Calculated properties

r²SCAN run on sodium yttrium oxide (P63/mmc) finished: a-axis length = 3.391 Å, c lattice constant = 11.26 Å, density = 4.263 g cm⁻³, mean nearest-neighbor separation = 2.351 Å, min. O–1NN distance = 2.283 Å, longest O–neighbour distance in the first coordination sphere = 2.553 Å
r²SCAN run on TaNb11Si11B (Imm2), (001) surface finished: surface energy = 1.79 J m-2
r²SCAN run on Sc5RhAg4 (P4/mmm) finished: DOS near E_F (about ±0.2 eV) = 0.724 states/eV per atom
HSE06 run on InBa2O3I (P4/nmm) finished: calculated electronic band gap = 2.97 eV
r²SCAN run on Rh5Ru4 (I4/mmm) finished: Fermi-level density of states = 0.90 per eV per atom
HSE06 run on beryllium phosphide (I-42d) finished: N_v*K* for holes (HSE06) = 1.4, minimum effective mass of holes over all directions at the HSE06 level = 0.35 m0, m_h* in the heaviest direction (HSE06) = 0.37 m0, minimum same-k energy spacing between the topmost valence band and the next near the valence band maximum in HSE06 = 0.04 eV, assured HSE06 complexity factor for holes = 1.4, assured DOS mass m_d* for holes from HSE06 = 0.46 m0
r²SCAN run on CuTi2B2 (Cmmm) finished: Fermi-level density of states = 0.36 per eV per atom
r²SCAN run on zinc germanium arsenide (R3m) finished: bulk elastic modulus = 65 GPa
r2SCAN+SOC run on Ag2HgGeSeS3 (Cm), electrons (remark: The undoped crystal's own electrons and holes change the coefficient by 10 μV/K or more up to 10¹⁸ per cm³ at 600 K and up to 10¹⁹ at 900 K, and the second set's often at heavier doping and lower temperature too. Those values hang on the gap, and on giving electrons and holes the same relaxation time. r2SCAN usually makes a gap too narrow. HSE06 gives these bands a gap of 1.04 eV) finished: thermopower at 900 K for a doping level of 1e+18 cm⁻³ = -174 μV/K, thermopower at 900 K for a doping level of 1e+19 cm⁻³ = -174 μV/K, thermopower at 900 K for a doping level of 1e+20 cm⁻³ = -81 μV/K
SevenNet-l3i5+D3(BJ) (machine-learned potential) run on Ga3In3S2Te4 (Cm), Zn replacing Ga (site 2 of 3), 1 in 9 finished: ΔE_sub = 0.17 eV
HSE06 run on AuSb3S (P21/m) finished: calculated SOC-corrected band gap = 0.00 eV
r2SCAN+DMFT at 600 K with a fixed double counting run on Ni2Fe6N (P4/mmm), double counting: fixed, bands: r2scan, kelvin: 600 finished: magnetic-ion character at the poorer band edge in DMFT, set to 0 if gapless or if a wide band determines the gap = 0.00 %, mean long-time local moment on iron in dynamical mean-field theory = 1.82 Bohr magnetons
HSE06+SOC run on Rb2Se2 (P-62m), holes finished: highest power factor normalised by the relaxation time at 300 K = 10 ×10¹⁰ W/(m K² s), highest power factor normalised by the relaxation time at 600 K = 22 ×10¹⁰ W/(m K² s), highest power factor normalised by the relaxation time at 900 K = 28 ×10¹⁰ W/(m K² s)
Boltzmann equation in PET-OMat, on a structure that the potential relaxed and DFT didn't run on chromium tantalate (Pmc21), temperature: 300 finished: relative weight of the Wigner coherence term in κ_lat at 300 K (BTE with an ML interatomic potential) = 2.00 %, fraction of the scattering of heat-carrying phonons arising from four-phonon (4ph) processes at 300 K in a Boltzmann transport calculation with a machine learning interatomic potential (MLIP) = 7.0 %, Λ at κ_cum/κ_L = 0.5 (MLP-based phonon BTE, 300 K) = 54.9 nm, κ_ph(300 K) along a from Boltzmann transport with a machine-learned force field = 29.21 W/m·K, lattice thermal conductivity along the b axis at 300 K from the Boltzmann transport equation with a machine-learning potential = 8.98 W/m·K, lattice thermal conductivity along [001] at 300 K obtained by solving the BTE with MLIP force constants = 9.08 W/m·K
PBEsol run on Zr4CN (Cmmm), -2% biaxial strain in the (010) plane finished: minimum optical phonon frequency ω_min at the Γ point (imaginary modes negative) = 44.35 cm⁻¹
r²SCAN run on U4LuO4S5 (I4/mmm) finished: volume-specific absorption cross-section σ_abs/V of a small sphere in H₂O (400–700 nm) = 3.3 μm²/μm³, volume-specific absorption cross-section σ_abs/V of a small sphere in H₂O (700–1350 nm) = 4.4 μm²/μm³
r2SCAN+rVV10 run on C10H16MnO9S (P21) finished: average Mn Bader charge = 1.58 e, average H Bader charge = 0.36 e, average C Bader charge = 0.41 e, average O Bader charge = -1.27 e, average S Bader charge = 0.06 e
r2SCAN+U+rVV10 run on Mn3K2Cl8 (C2/m) finished: magnetic moment = 0.00 μB/atom
r2SCAN+U run on rutile nickel fluoride, at 600 K finished: lattice thermal conductivity along the a axis within a single 100 nm grain = 5.3 W/m·K, intragrain lattice thermal conductivity along b for a grain size of 100 nm = 5.3 W/m·K, lattice thermal conductivity κ_L of an individual 100 nm crystallite along the c axis = 9.2 W/m·K
PBEsol+DMFT run on Fe2ZnGa (I4/mmm) finished: long-time d-shell moment in the paramagnet (maximum over sites) = 1.864 Bohr magnetons, largest instantaneous d-shell moment m_inst = 2.352 Bohr magnetons
PET-MAD-S 1.6 (machine-learned potential) run on La2W4SiGe3C2 (I4mm), -0.8% uniaxial strain along [110] finished: minimum optical phonon frequency ω_min at the Γ point (imaginary modes negative) = 90.37 cm⁻¹
PBEsol run on PbSiO4 (P2/c) finished: ΔE_f = -1.81 eV atom⁻¹
r²SCAN run on rock-salt CaO (Fm-3m) finished: calculated lowest direct band-gap energy E_dir = 4.564 eV; vs experimental value: smallest direct gap = 6.88 eV (NaCl type, single crystal, 2 K, direct gap at X point)
r2SCAN+rVV10 run on InBa4O (Cmcm), (010) face, a half layer of Ba termination above Ba finished: outward relaxation of surface Ba atoms relative to the slab center = -0.43 Å